{"formula": "Ni3Cu", "sg": "Pm-3m", "xc": "r2SCAN meta-GGA", "ε_2^inter(3 eV)": 10, "ε_2^inter(5 eV)": 4.6}
{"formula": "Ga4BN4As", "sg": "R3m", "case": "at 4 GPa", "xc": "r²SCAN+rVV10", "density of electronic states g(E) within roughly 0.2 eV on either side of the Fermi level [states/eV per atom]": 0.114}
{"formula": "AuZn", "sg": "I4_1/amd", "xc": "r2SCAN meta-GGA", "ΔE_f [eV/atom]": -0.22, "measured": "AuZn (Pm-3m): formation enthalpy = -46.1 kJ/mol (298 K)"}
{"formula": "SrZn2Sn2", "sg": "P21/m", "xc": "r2SCAN meta-GGA", "Zn 3d electron count per atom (filled states)": 10, "E_F-referenced center of mass of the occupied Zn 3d partial DOS [eV]": -7.89, "Sn 5s electron count per atom (filled states)": 1.7, "E_F-referenced center of mass of the occupied Sn 5s partial DOS [eV]": -7.64, "Sn 5p electron count per atom (filled states)": 3.7, "E_F-referenced center of mass of the occupied Sn 5p partial DOS [eV]": -2.88}
{"formula": "KCuScF6", "sg": "C2", "xc": "r2SCAN meta-GGA", "ΔE_f [eV/atom]": -3.17}
{"formula": "Lu6IrBr10", "sg": "P-1", "xc": "r²SCAN+rVV10", "theoretical E_g (direct) [eV]": 0.17, "theoretical band gap with SOC [eV]": 0.10}
{"formula": "Rb2PtSb2", "sg": "Cmcm", "xc": "r²SCAN+rVV10", "Rb 4p electron count per atom (filled states)": 6.0, "mean energy of the filled rubidium 4p states measured from the valence band edge [eV]": -12.00, "Pt 5d electron count per atom (filled states)": 9.2, "mean energy of the filled platinum 5d states measured from the valence band edge [eV]": -2.26, "Sb 5s electron count per atom (filled states)": 1.7, "mean energy of the filled antimony 5s states measured from the valence band edge [eV]": -8.77}
{"formula": "Pd3SbAs", "sg": "C2/m", "xc": "r2SCAN meta-GGA", "elastic tensor component C46 [GPa]": 8.5}
{"formula": "GaAs", "case": "P interstitial defect", "xc": "r²SCAN with HSE06 band edges", "charge-state transition level (0/1−) referenced to the VBM [eV]": 0.97, "charge-state transition level (0/1−) under the CBM [eV]": 0.38}
{"formula": "Li4Be3B3(332) surface", "sg": "Im-3m", "xc": "r2SCAN meta-GGA", "surface energy σ [J m-2]": 0.72}
{"formula": "β1-Ni3Si", "xc": "r2SCAN meta-GGA", "bulk modulus B_0 [GPa]": 239}
{"formula": "K2TiSe3", "sg": "Cmc21", "xc": "r²SCANh", "ΔE_f [eV/atom]": -1.49}